First-principles data

Calculations on NiAs-type cobalt(II) selenide [P6_3/mmc] with r²SCAN yield a unit cell volume of 62.56 Å³ and a number of atoms in the cell of 4.
Calculations on copper platinum sulfide (CuPtS2) [P-3m1] with MACE-MPA-0 (machine-learned potential) yield a unit cell volume of 64.18 Å³, a number of formula units Z of 1 and a volume per atom of 16.04 Å³.
Calculations on intermetallic ZrPdCuIn [F-43m] with r²SCAN yield a cell volume (16 atoms) of 274.3 Å³ and a volume per atom of 17.14 Å³.
Calculations on Mg2B3C3 [P63/mcm] with r²SCAN yield a conventional cell volume of 142.4 Å³ and a number of formula units Z of 2.
With r²SCAN, we obtain for magnesium hafnium cobalt boride (Mg16Hf15CoB64) [P6/mmm] a unit cell volume of 937.9 Å³, a number of formula units Z of 1 and a volume per atom of 9.770 Å³.
Calculations on RbF·H2O [Pnma] with HSE06 yield a unit cell volume of 290.4 Å³, a number of atoms in the cell of 20 and a volume per atom of 14.52 Å³.
With PBEsol, we obtain for Si4NbC3N2 [R-3m] a cell volume V (hexagonal axes, Z = 3) of 268.4 Å³ and a volume per atom of 8.945 Å³.
Calculations on MnSc2S2Se2 [P1] with r²SCAN yield a unit-cell volume (7 atoms) of 190.4 Å³.
With PBE, we obtain for ordered Sn0.125Ge0.625Si0.25 [P3m1] a unit-cell volume (8 atoms) of 194.4 Å³ and a volume per atom of 24.31 Å³.
With r²SCAN, we obtain for tin technetium oxide (SnTc2O6) [C2/m] a unit cell volume of 198.2 Å³ and a number of atoms in the cell of 18.
Calculations on RbTaOBr4 [C2] with r²SCAN+rVV10 yield a cell volume of 388.4 Å³, a number of atoms in the cell of 14 and a volume per atom of 27.74 Å³.
Calculations on InZrCl4F [C2/m] with r²SCAN+rVV10 yield a cell volume V (Z = 4) of 801.6 Å³.